Calculated properties

According to r2SCAN+U, Pb(VO)2(PO4)2 (space group P21/c) has an absolute local spin moment on V including SOC of 0.72 μB. According to r2SCAN+U, CaFe2SnO6 (space group R3) has an absolute local spin moment on Fe including SOC of 3.91 μB. At the DFT (r2SCAN) level, MnNi7Sb2As2 (space group #139) shows an absolute local spin moment on Mn including SOC of 3.61 μB and a total spin mag. moment incl. SO coupling of 4.30 μB per formula unit. At the DFT (r2SCAN) level, CaAm2(BO3)2 (space group C2/m) shows an absolute local spin moment on Am including SOC of 6.13 μB and a total spin mag. moment incl. SO coupling of 13.73 μB per formula unit. According to r2SCAN+rVV10, CsNpSeF2 (space group #63) has an absolute local spin moment on Np including SOC of 3.11 μB and a total spin mag. moment incl. SO coupling of 3.87 μB per formula unit. According to r2SCAN+U, MnTaV2O8 (space group #65) has an absolute local spin moment on Mn including SOC of 3.42 μB, an absolute local spin moment on V including SOC of 0.89 μB and a total spin mag. moment incl. SO coupling of 6.00 μB per formula unit. According to r2SCAN+rVV10, In2NpBr6 (space group P21/c) has an absolute local spin moment on Np including SOC of 2.83 μB and a total spin mag. moment incl. SO coupling of 2.88 μB per formula unit. According to DFT (r2SCAN), Mn2Pt9Ga (space group #123) has an absolute local spin moment on Mn including SOC of 4.06 μB and a total spin mag. moment incl. SO coupling of 8.98 μB per formula unit. According to r2SCAN+rVV10, Mn3IrTe8 (space group #166) has an absolute local spin moment on Mn including SOC of 3.59 μB, an absolute local spin moment on Te including SOC of 0.16 μB and a total spin mag. moment incl. SO coupling of 9.00 μB per formula unit. At the DFT (r2SCAN) level, Hf2Zn3Al (space group #194) shows an absolute local spin moment on Hf including SOC of 0.45 μB and a total spin mag. moment incl. SO coupling of 1.53 μB per formula unit. At the r2SCAN+U+rVV10 level, CsTlFe2Cl6 (space group #15) shows an absolute local spin moment on Fe including SOC of 3.47 μB. At the r2SCAN+rVV10 level, Pa2H2SeS2 (space group #166) shows an absolute local spin moment on Pa including SOC of 0.64 μB and a total spin mag. moment incl. SO coupling of 1.89 μB per formula unit. At the r2SCAN+rVV10 level, Tl2CdUS4 (space group #10) shows an absolute local spin moment on U including SOC of 1.78 μB and a total spin mag. moment incl. SO coupling of 1.90 μB per formula unit. At the r2SCAN+rVV10 level, MnPdTe3 (space group #6) shows an absolute local spin moment on Mn including SOC of 3.87 μB and a total spin mag. moment incl. SO coupling of 3.40 μB per formula unit. According to DFT (r2SCAN), Ti2PtAl (space group #71) has an absolute local spin moment on Ti including SOC of 0.64 μB. At the r2SCAN+U level, K2PuO3 (space group C2/m) shows an absolute local spin moment on Pu including SOC of 3.45 μB and a total spin mag. moment incl. SO coupling of 3.86 μB per formula unit. At the r2SCAN+U level, KUPuCl6 (space group #163) shows an absolute local spin moment on U including SOC of 2.65 μB, an absolute local spin moment on Pu including SOC of 5.27 μB and a total spin mag. moment incl. SO coupling of 8.76 μB per formula unit. According to DFT (r2SCAN), Am3CmZr4O14 (space group #166) has an absolute local spin moment on Am including SOC of 5.23 μB, a Cm spin moment magnitude (with SOC) of 6.20 μB and a total spin mag. moment incl. SO coupling of 10.68 μB per formula unit. According to DFT (r2SCAN), Ti6WZn5 (space group #65) has an absolute local spin moment on Ti including SOC of 0.15 μB. According to DFT (r2SCAN), VW4Ir5 (space group #123) has an absolute local spin moment on V including SOC of 0.42 μB. At the DFT (r2SCAN) level, Bi3CmO6 (space group #146) shows a Cm spin moment magnitude (with SOC) of 6.20 μB and a total spin mag. moment incl. SO coupling of 6.83 μB per formula unit. At the r2SCAN+rVV10 level, AgTeO4 (space group P2/m) shows an absolute local spin moment on Ag including SOC of 0.44 μB. At the DFT (r2SCAN) level, K3HgF7 (space group Cm) shows an absolute local spin moment on Hg including SOC of 0.50 μB and a total spin mag. moment incl. SO coupling of 1.97 μB per formula unit. According to r2SCAN+rVV10, Cs4Y3NpSe8 (space group #166) has an absolute local spin moment on Np including SOC of 3.59 μB and a total spin mag. moment incl. SO coupling of 3.88 μB per formula unit. At the DFT (r2SCAN) level, MgTiIrIn (space group #99) shows an absolute local spin moment on Ti including SOC of 0.20 μB. At the DFT (r2SCAN) level, Ra2NpPuO6 (space group #225) shows an absolute local spin moment on Np including SOC of 2.41 μB and an absolute local spin moment on Pu including SOC of 3.39 μB. At the r2SCAN+rVV10 level, ZnMnTe2 (space group #115) shows an absolute local spin moment on Mn including SOC of 4.30 μB. At the DFT (r2SCAN) level, RuPt2 (space group I4/mmm) shows an absolute local spin moment on Ru including SOC of 0.25 μB. At the DFT (r2SCAN) level, ThPaSi2O8 (space group I-4m2) shows an absolute local spin moment on Pa including SOC of 0.76 μB. According to DFT (r2SCAN), Fe2Pd8Pt (space group #12) has an absolute local spin moment on Fe including SOC of 3.53 μB, an absolute local spin moment on Pd including SOC of 0.32 μB, an absolute local spin moment on Pt including SOC of 0.32 μB and a total spin mag. moment incl. SO coupling of 9.67 μB per formula unit. At the DFT (r2SCAN) level, GdTa3O9 (space group #62) shows an absolute local spin moment on Gd including SOC of 6.87 μB. According to r2SCAN+U, K3NpF8 (space group #139) has an absolute local spin moment on Np including SOC of 1.68 μB and a total spin mag. moment incl. SO coupling of 1.88 μB per formula unit.